compound & symmetry & theory & result \\
\hline
Nd$_{5}$AsTe$_{4}$ & No. 166 & r²SCAN+rVV10, with independent particles & film k at 193 nm 2.18; film refractive index at 193 nm 1.79; thickness giving an optical density (OD) of 3 at a wavelength of 193 nm 49 nm \\
TaBi$_{2}$NaO$_{6}$ & No. 205 & r²SCAN with the gap of HSE06, with independent particles & film k at 193 nm 1.42; film refractive index at 193 nm 2.48 \\